Simulation summary

r2SCAN+rVV10 run on C10H8CoN6O4S2 (P-1, No. 2), (111)-oriented surface, outermost layer H, subsurface CHO, CN (out of CHN) and CHN, from the bulk band edges finished: E_vac − E_VBM = 4.5 eV
HSEsol run on Ga5Al2As5Sb2 (Cm), neutral Sb vacancy (next to 3 Al and 1 Ga), 42-atom cell (remark: doubtful: the moment doesn't fit the electron count, so bands are partly filled on this k-mesh) finished: calculated gap between the highest occupied and lowest unoccupied levels = 0.000 eV, net spin magnetisation per cell = 0.500 μB, maximum local spin moment = 0.062 μB